[r²SCAN] GaKTe₂ in I4̄2d, no. 122: magnetic moment = 0.00 μB/formula unit
[r2SCAN+rVV10] SnHgLi₂Se₄ in I4̄2m, no. 121: magnetic moment = 0.00 μB per formula unit
[r2SCAN+rVV10] CsMgSb in P4/nmm: net moment per formula unit = 0.00 μB
[r²SCAN] GaSiO₃ in P1, no. 1: magnetic moment = 0.00 μB per formula unit
[r2SCAN+rVV10] PtI₃Cl in I4̄, no. 82: net moment per formula unit = 0.00 μB
[PBEsol] Mn2PtGa in Pmmm: total magnetic moment per formula unit = 0.00 μB
[r²SCAN] KZn2(BO3)Br2 in R32: total magnetic moment per formula unit = 0.00 μB
[r2SCAN+rVV10] TlCl in I41/amd: total magnetic moment = 0.00 μB per formula unit
[r2SCAN+rVV10] TlBa2AgTe3 in Cmce: total spin moment per formula unit = 0.00 μB
[r2SCAN+rVV10] RhBiTe₂ in P2₁/m, no. 11: magnetic moment = 0.00 μB/formula unit
[r2SCAN+U] MnSO₄F in C2/c, no. 15: magnetic moment per formula unit = 0.00 μB
[r²SCAN] MoP4 in C2/c: magnetic moment = 0.00 μB/formula unit
[r²SCAN] Ba8Zn4TaW3O24 in Pm-3m: M_tot per f.u. = 0.00 μB
[r²SCAN] TaAgCs₂Se₄ in C2, no. 5: magnetic moment per formula unit = 0.00 μB
[LAK] Fe₇Pd₂ in P3̄1m, no. 162 (remark: another spin order may be lower): net moment per formula unit = 21.19 μB
[optB86b-vdW] fluorite-type LaH2 in Fm-3m: magnetic moment = 0.00 μB/formula unit
[r²SCAN] Pt₂YSi in Pnma, no. 62: total magnetic moment = 0.00 μB/formula unit
[r2SCAN+rVV10] Co₇Ag in P4/mmm, no. 123 (remark: another spin order may be lower): net magnetic moment = 12.92 μB per formula unit
[r2SCAN+rVV10] Cs2AgAuF6 in P4/mmm (remark: the magnetic order is undecided): total magnetic moment = 0.00 μB/formula unit
[r²SCAN] MnNiBeGa in F-43m: total magnetic moment = 4.03 μB/formula unit
[r²SCAN] Ba3Mg2PuO9 in P-3m1: magnetic moment = 1.00 μB/formula unit
[LAK] CaRuO₃ (calcium ruthenium trioxide) in I4/mcm, no. 140: magnetic moment per formula unit = 2.00 μB
[r²SCAN] Re₂PrSi₂ in Imma, no. 74 (remark: 4f moments left out): total magnetic moment per formula unit = 0.00 μB
[r²SCAN] ScS in P63/mmc: total magnetic moment = 0.00 μB/formula unit